Q: What does r²SCAN+U give for Ba4Mn3AmO12 (R-3m)?
A: The magnetization M is 0.0 μB/atom.

Task: estimate the r²SCAN+rVV10 result for MgGe2Se5 (Cmcm).
Answer: magnetization M 0.0 μB/atom